GaAlP2 [P3m1]
functional: PBEsol
volume of the unit cell: 81.19 Å³
number of formula units Z: 1
volume per atom: 20.30 Å³

Li₂NaSb [Fm3̄m]
functional: MACE-MPA-0 (machine-learned potential)
cell volume: 320.6 Å³
number of formula units Z: 4

ordered W₀.₅Mo₀.₅O₂ [Cmmm]
functional: PBEsol
cell volume V: 130.4 Å³
number of atoms in the cell: 12

α2-AlTi₃
functional: optB88-vdW
unit-cell volume (Z = 2): 131.7 Å³

beta-SnSe
functional: vdW-DF-cx
unit cell volume (8 atoms): 206.8 Å³
volume per atom: 25.85 Å³

LaPS4 [Pnna]
functional: r2SCAN+rVV10
unit cell volume: 550.3 Å³
number of atoms in the cell: 24
volume per atom: 22.93 Å³

Cr₂Nb₂CN [P4mm]
functional: SevenNet-l3i5 (machine-learned potential)
volume of the conventional unit cell: 69.71 Å³
number of formula units Z: 1

Mg₃SrO₄ [I4̄2m]
functional: HSE06
unit cell volume: 207.4 Å³
number of atoms in the cell: 16

FrBePO4 [Pnma]
functional: r2SCAN
conventional cell volume: 408.2 Å³
number of atoms in the cell: 28

V₂Ta₂CN [P3m1]
functional: r2SCAN+SOC
volume of the unit cell (6 atoms): 73.02 Å³

WN [P6₃/mmc]
functional: MACE-MPA-0 (machine-learned potential)
volume of the unit cell (Z = 2): 39.77 Å³
volume per atom: 9.944 Å³

ScI₂ [P3̄m1]
functional: r2SCAN+rVV10
unit cell volume (3 atoms): 99.21 Å³
volume per atom: 33.07 Å³

YCoH6 [R-3m]
functional: TPSS
cell volume (hexagonal axes, Z = 3): 173.4 Å³

CaSbAs [Cmcm]
functional: r2SCAN+rVV10
unit-cell volume (Z = 4): 306.1 Å³
volume per atom: 25.51 Å³

cubic ZrBaO₃
functional: PBE
volume of the conventional unit cell (Z = 1): 75.55 Å³

In₂BrCl [Pm]
functional: r2SCAN
cell volume V: 124.4 Å³
number of formula units Z: 1

HfZrSr₂O₆ [Amm2]
functional: PBE
cell volume: 288.0 Å³
number of atoms in the cell: 20
volume per atom: 14.40 Å³

Co₃S₄ [Fd3̄m]
functional: optB88-vdW
unit-cell volume (Z = 8): 814.8 Å³

LiYAuTl [F-43m]
functional: PBEsol
volume of the unit cell: 315.5 Å³
number of atoms in the cell: 16
volume per atom: 19.72 Å³

tetragonal MgF₂
functional: r2SCAN
unit-cell volume: 65.07 Å³
number of atoms in the cell: 6
volume per atom: 10.85 Å³

ZnIn [I4₁/amd]
functional: HSE06
conventional cell volume (8 atoms): 166.1 Å³

C15H11I2MnN3 [C2/c]
functional: r2SCAN+rVV10
conventional cell volume (128 atoms): 1556 Å³

LaIrTe [Pnma]
functional: r2SCAN
conventional cell volume: 298.0 Å³
number of formula units Z: 4
volume per atom: 24.83 Å³

TiZrHf₄N₄ [P2/m]
functional: rev-vdW-DF2
unit cell volume: 135.8 Å³
number of formula units Z: 1

BiTeF [P63mc]
functional: r2SCAN+D3(BJ)
conventional cell volume (Z = 2): 161.4 Å³
volume per atom: 26.90 Å³

SrGaAlTe4 [P4/nbm]
functional: Hartree-Fock
cell volume V: 537.5 Å³
number of atoms in the cell: 14

AlTi₃C₂ [P6₃/mmc]
functional: AM05
cell volume V (Z = 2): 148.8 Å³

BiPbPO₆ [P312]
functional: HSE06
unit cell volume: 122.2 Å³
number of atoms in the cell: 9

Mo₃Bi₂O₁₂ [P2₁/c]
functional: B3LYP
volume of the unit cell (68 atoms): 1034 Å³
volume per atom: 15.21 Å³

Ga₄Bi₂O₉ [Pbam]
functional: r2SCANh
unit cell volume: 387.6 Å³
number of atoms in the cell: 30
volume per atom: 12.92 Å³

Pd₅YGe [P4/mmm]
functional: r2SCAN
volume of the conventional unit cell (7 atoms): 117.5 Å³

PbGaYSi [P4/mmm]
functional: HSE06
conventional cell volume: 176.4 Å³
number of formula units Z: 2